r²SCAN predicts that In2Al2PSb3 in P3m1 (on the lattice of In2Ga2PSb3) has a minimum optical phonon frequency ω_min at the Γ point (imaginary modes negative) of 33.45 1/cm.

r²SCAN with HSE06 band edges gives the N_O defect in trigonal BiO₆SbSn in #163 an unpaired electron count at charge +3 of 0.00, an unpaired electron count at charge 0 of 1 and an unpaired electron count at charge -1 of 0.00.

HSE06 gives the Sb_Te defect in monoclinic arsenic telluride (Wyckoff position 4i (0.28, 0, 0.34)) a transition level ε(-1/+1) measured from the VBM of 0.13 eV and a transition level ε(-1/+1) measured down from the CBM of 0.61 eV.

r²SCAN gives the 121Sb Mössbauer effect in tetragonal LaPdPtSb₂ in #129 an average Mössbauer isomer shift (IS) referenced to InSb of 0.83 mm/s.

r²SCAN+rVV10 gives rhombohedral K₃NpPm₃S₈ in #166 a conduction-band effective mass of 4.10 m_0.

r²SCAN+rVV10 predicts that F-43m AlP(110) on P-4m2 AlGaAs2(100) [zincblende (110)], fit 3 has an ideal work of adhesion of 1.18 J m-2, a distance between the closest film and substrate atoms of 2.36 Å and an interface dipole potential step of 0.13 eV.

r²SCAN gives Sc4Ni2InGe4 in C2/m a Sc 3d PDOS at EF (states/eV/Sc atom) of 0.36, a Ni 3d PDOS at EF (states/eV/Ni atom) of 0.36, an In 5s PDOS at EF (states/eV/In atom) of 0.009, an In 5p PDOS at EF (states/eV/In atom) of 0.098, a Ge 4s PDOS at EF (states/eV/Ge atom) of 0.006 and a Ge 4p PDOS at EF (states/eV/Ge atom) of 0.14.

r²SCAN+rVV10 gives amorphous Ge6S50Te44 (remark: a learned potential made the glass) a mass density ρm of 4.156 g/cm^3, a Young's modulus of 15.9 GPa, a mean number of nearest neighbours of 2.23, an average bond length d_avg of 2.449 Å and a formation energy of 0.0596 eV atom⁻¹.

r²SCAN+rVV10 predicts that hexagonal GaN (101̄0) on a tetragonal SrCu₂O₂ (100) substrate has an ideal work of separation (W_sep) of 1.49 J m-2, a shortest nearest-neighbor distance across the interface of 1.85 Å and an interface dipole barrier of 1.25 eV.

r²SCAN predicts that tetragonal Co₈Mn in #139 has a mass per unit volume of 8.71 g/cm^3, an energy relative to the most stable decomposition products of 44 meV atom⁻¹, an atomization energy per atom of 4.57 eV atom⁻¹ and a Fermi-level density of states of 0.59 per eV per atom.

r²SCAN predicts that tetragonal Al₈Pd₄Y in #139 has an optical dielectric constant (real part, 633 nm) of -3.4 and an ε″(633 nm) of 19.

r²SCAN gives rhombohedral Al₈NbY₃ in #160 a dNN(Al–Al) of 2.66 Å, a shortest Y–Al bond length of 3.10 Å and a shortest Nb–Al bond length of 3.13 Å.

r²SCAN gives orthorhombic Ag₅Ca₆Ge in #65 an E_f of -0.36 eV atom⁻¹.

r²SCAN+rVV10 and r²SCAN gives orthorhombic AgIn₂SbTe₂ in #36 a maximum squared thickness-shear coupling factor of 0.5 %, a highest transverse thin-film piezoelectric coefficient e31,f of 0.16 C/m2 and a maximum thin-film energy harvesting figure of merit of 0.18 GPa.

HSE06 gives monoclinic Hg₃SeTe₂ in #9 a calculated bandgap energy of 0.00 eV.

r²SCAN predicts that cubic Ag₂InTb in #225 has an E_f of -0.43 eV atom⁻¹.